YbTl3S3 [P21/m] | r²SCAN+rVV10 | S 3p PDOS per atom integrated over occupied states 4.6 | VBM-referenced center of mass of the occupied S 3p partial DOS -1.92 eV
C2H6N4NaO4P [C2/c] | r²SCAN+rVV10 | m* of holes at 2° from the c-axis 3.8 m_0 | effective mass of holes in the b direction 14 m_0 | hole effective mass at 2° from the a* axis 17 m_0
brucite-type nickel hydroxide | r²SCAN+U+rVV10 (remark: has imaginary modes) | lowest phonon frequency ω_min (imaginary shown as negative) -77 1/cm | largest phonon frequency in the Brillouin zone 3801 1/cm | highest longitudinal-optic mode frequency at the Brillouin zone centre 3801 1/cm
Pt(110)/single-layer WS2 contact | r²SCAN+rVV10 | rigid work of separation 1.650 J m-2 | monolayer–substrate separation 2.192 Å | contact work function 5.409 eV | change in E_vac after adding the 2D layer -0.625 eV
monoclinic hafnium oxide, titanium at an interstitial site | DD-RSH-CAM | (4+/3+) charge transition level above the VBM 2.76 eV | (4+/3+) charge transition level below the CBM 4.11 eV | (3+/2+) charge transition level above the VBM 3.96 eV | (3+/2+) charge transition level below the CBM 2.91 eV | (2+/+) charge transition level above the VBM 4.88 eV | (2+/+) charge transition level below the CBM 1.99 eV
Al3RhTi2 [P63/mmc] | r²SCAN with spin–orbit coupling | magnetocrystalline anisotropy coefficient 0.16 MJ/m³ | μ₀H_a 1.3 T | hardness parameter κ 1.42 | theoretical (BH)_max 20 kJ/m³ | magnetization due to electron spin 0.32 T
ordered Mg0.5Zn0.5Se [P3m1], -3% uniaxial strain along [0001] | DFT (PBEsol) | computed smallest direct gap 1.468 eV
La6C2BiSb [Fm-3m] | MACE-MPA-0 (machine-learned potential) | bulk modulus K 55 GPa
Sn3Zr5 [P63/mcm] | DFT (PBEsol) | bulk modulus K 114 GPa
Sn3SbSe6 [P21/m] | r²SCAN+rVV10 | density of states at the Fermi level 0.26 per eV per atom
Zn2Ba3P4 [C2/m], (010) face, 4.3 Å film | DFT (PBEsol) | surface ionization potential 2.50 eV
Mg3Ni3MnO8 [R-3m], at 600 K | r²SCAN+U | cubic force at classical thermal amplitudes (% of harmonic) 21 | percentage share of four-phonon interactions in the scattering of heat-conducting phonons 7 | percent of lattice heat conduction due to interband phonon tunneling 12
BaCa2YPd [P4/mmm] | r2SCAN meta-GGA | zz component of the Ba electric-field-gradient tensor in its principal axis system 2.69 ×10²¹ V/m² | asymmetry parameter of the electric field gradient at Ba 0.00 | Ba quadrupolar coupling magnitude 15.4 MHz | highest NQR transition frequency for Ba 7.69 MHz | zz component of the Ca electric-field-gradient tensor in its principal axis system -5.24 ×10²¹ V/m² | asymmetry parameter of the electric field gradient at Ca 0.10
Al2Fe5Cr [I4/mmm], +2.4% uniaxial strain along [001] | PBEsol+DMFT | largest long-lived d-shell local moment in the paramagnetic state 1.767 μB | instantaneous d-shell moment (maximum over sites) 2.308 μB
TiCoNaSe3 [P21/m] | HSE06 hybrid DFT | computed energy gap 0.79 eV
C18H22CuN4O8S2 [P-1] | r²SCAN+rVV10 | E above hull 191 meV atom⁻¹ | E_coh 4.77 eV per atom | density ρ 1.88 g/cm³